ordered Hf₂Zr₀.₂₅Ti₀.₇₅N (#12); r2SCAN; average distance between Ti and its 2 nearest neighbours 2.066 Å; average distance between Zr and its 2 nearest neighbours 2.212 Å